Simulation summary

| compound | symmetry | case | functional | remark | result |
|---|---|---|---|---|---|
| BaZrO3 | I4/mcm | O vacancy, site 4a at 0 0 0.25 | r2SCAN with HSE06 band edges | further charges may be stable | (2+/1+) defect level above the top of the valence band 3.40 eV; (2+/1+) defect level below the bottom of the conduction band 1.30 eV; (1+/0) defect level above the top of the valence band 4.25 eV; (1+/0) defect level below the bottom of the conduction band 0.45 eV |
| ZrHfO4 | Pc, #7 | Mg substituting for Hf neighboring Sr substituting for Hf, chemically ordered alloy | DFT (r2SCAN) | the host may rearrange around Mg_Hf–Sr_Hf(+1) | (1+/0) defect level above the top of the valence band 0.10 eV |